Calculated properties

MgPd5Au6 (space group Immm); r2SCAN meta-GGA; ε′(633 nm) -6.9; ε″(633 nm) 17
WSrF$_5$ (space group C2/c); r2SCAN+U; formation energy per atom -3.23 eV atom⁻¹
Ag (space group Fm-3m), dilute Ga solute; r2SCAN meta-GGA (remark: it replaces Ag); solution enthalpy referenced to the pure solute element 0.00 eV; E$_{sol}$ at the solubility limit 0.07 eV; solute-induced volume change -1.4 Å³ per solute atom; E$_{bind}$ of the solute with its most strongly bound neighboring vacancy 0.07 eV
HgCdS2 (space group Pna21), La on Hg's site; r2SCAN+rVV10 with HSE06 band edges; donor level (+/0) above E$_v$ 1.31 eV; donor level (+/0) below E$_c$ 0.01 eV